Computed values

Li4PbMnO6 [C2] by r2SCAN+U -> distance to the convex hull 31 meV per atom, volumetric mass density 5.51 g/cm³, formation enthalpy with spin-orbit coupling -1.877 eV atom⁻¹
Sn2MnLa6S14 [P3, No. 143] by r²SCAN -> distance to the convex hull 0.0 meV per atom, E_coh 5.14 eV atom⁻¹, volumetric mass density 4.65 g/cm³, formation enthalpy with spin-orbit coupling -1.890 eV atom⁻¹
InScZnF6 [P312, No. 149] by r²SCAN -> distance to the convex hull 67 meV per atom, E_coh 4.57 eV atom⁻¹, volumetric mass density 3.72 g/cm³
TiCoTeO6 [P-31c, No. 163] by r2SCAN+U -> distance to the convex hull 51 meV per atom, volumetric mass density 5.47 g/cm³, formation enthalpy with spin-orbit coupling -1.880 eV atom⁻¹
SbI3Br2Cl6 [P-1] by r2SCAN+rVV10 -> distance to the convex hull 0.0 meV per atom, E_coh 2.03 eV atom⁻¹, volumetric mass density 3.70 g/cm³, formation enthalpy with spin-orbit coupling -0.527 eV atom⁻¹
α-dicalcium diphosphate by r²SCAN -> distance to the convex hull 6 meV per atom, E_coh 5.80 eV atom⁻¹, volumetric mass density 2.95 g/cm³ [lab value: density = 2.95 g/cm³ (α, X-ray density, X-ray diffraction)]
SnCu2F8 [C2/m, No. 12] by r2SCAN+U -> distance to the convex hull 47 meV per atom, volumetric mass density 4.84 g/cm³, formation enthalpy with spin-orbit coupling -2.216 eV atom⁻¹
ScFeMgO4 [Imma, No. 74] by r2SCAN+U -> distance to the convex hull 48 meV per atom, volumetric mass density 4.03 g/cm³
PrUO4 [R-3m] by r2SCAN+U (remark: 4f levels left out) -> distance to the convex hull 0.0 meV per atom, volumetric mass density 8.86 g/cm³, net magnetisation without the 4f contribution 0.00 μB per formula unit
Cs3SiTe3 [C2/m, No. 12] by r2SCAN+rVV10 -> distance to the convex hull 0.0 meV per atom, E_coh 3.12 eV atom⁻¹, volumetric mass density 4.28 g/cm³, formation enthalpy with spin-orbit coupling -1.017 eV atom⁻¹
ZnNa2GeSe4 [I-4, No. 82] by r2SCAN+rVV10 -> distance to the convex hull 20 meV per atom, E_coh 3.21 eV atom⁻¹, volumetric mass density 4.05 g/cm³
Ni2CuSrF8 [Cmmm, No. 65] by r2SCAN+U -> distance to the convex hull 94 meV per atom, volumetric mass density 4.43 g/cm³
C13H8N2OTe [C2, No. 5] by r2SCAN+rVV10 -> distance to the convex hull 287 meV per atom, E_coh 5.31 eV atom⁻¹, volumetric mass density 2.02 g/cm³, formation enthalpy with spin-orbit coupling 0.041 eV atom⁻¹
Hf2Gd2O5S2 [I4/mmm, No. 139] by r²SCAN -> distance to the convex hull 8 meV per atom, E_coh 7.10 eV atom⁻¹, volumetric mass density 7.37 g/cm³, formation enthalpy with spin-orbit coupling -3.377 eV atom⁻¹
MoPaSc2O8 [Cmmm, No. 65] by r²SCAN -> distance to the convex hull 72 meV per atom, E_coh 6.87 eV atom⁻¹, volumetric mass density 5.98 g/cm³, formation enthalpy with spin-orbit coupling -3.316 eV atom⁻¹
CaCuGeO4·H2O [P21/c, No. 14] by r2SCAN+U -> distance to the convex hull 0.0 meV per atom, volumetric mass density 3.86 g/cm³
w-BN [P63mc] by r²SCAN -> distance to the convex hull 78 meV per atom, E_coh 6.79 eV atom⁻¹, volumetric mass density 3.49 g/cm³ [lab value: density = 3.47 g/cm³ (wurtzite, calculated from X-ray data); BN (phase not stated): cohesive energy = 1299 kJ/mol (heats of formation)]
Ag3As2O8 [P1, No. 1] by r²SCAN -> distance to the convex hull 115 meV per atom, E_coh 3.55 eV atom⁻¹, volumetric mass density 4.93 g/cm³
YSiBO5 [P3121, No. 152] by r²SCAN -> distance to the convex hull 35 meV per atom, E_coh 6.86 eV atom⁻¹, volumetric mass density 4.13 g/cm³
Rb2TiI2Cl4 [I4/mmm] by r2SCAN+rVV10 -> distance to the convex hull 18 meV per atom, E_coh 3.50 eV atom⁻¹, volumetric mass density 3.59 g/cm³, formation enthalpy with spin-orbit coupling -1.858 eV atom⁻¹
Sn2ThO6 [C2/m, No. 12] by r²SCAN -> distance to the convex hull 80 meV per atom, E_coh 5.84 eV atom⁻¹, volumetric mass density 7.21 g/cm³, formation enthalpy with spin-orbit coupling -2.559 eV atom⁻¹
RbNa2PSe4 [P-421c] by r2SCAN+rVV10 -> distance to the convex hull 0.0 meV per atom, E_coh 3.14 eV atom⁻¹, volumetric mass density 3.71 g/cm³
Mn2Fe3TiP6O24 [P1, No. 1] by r2SCAN+U -> distance to the convex hull 27 meV per atom, volumetric mass density 3.40 g/cm³
RhIn2K3O6 [C2/m, No. 12] by r²SCAN -> distance to the convex hull 13 meV per atom, E_coh 4.11 eV atom⁻¹, volumetric mass density 5.46 g/cm³